Calculated properties

Q: What does r2SCAN+rVV10 give for Au(001) on CeO2(111) (fluorite structure) (remark: this method failed a lab check: a work of adhesion's change between two substrates)?
A: The separation work is 0.86 J m⁻², the interfacial work of adhesion (bounded above by 2γ of the metal) is 0.86 J m⁻² and the angle of contact is 112 °.